When CrB6H16 in P-1 is calculated with r2SCAN+rVV10, the K$_0$ is 12 GPa. When Na2Pb2OsO6 in C2/m is calculated with DFT (r2SCAN), the electronic density of states N(E$_F$) with SO coupling is 0.14 per eV per atom. When orthorhombic perovskite CaHfS$_3$ is calculated with r2SCANh, the magnetic moment per atom is 0.00 μB/atom. When PtSi on 3C-SiC(001) is calculated with r2SCAN with HSE06 band edges (remark: this method failed its lab check), the n-SBH is 0.70 eV and the p-SBH is 1.52 eV.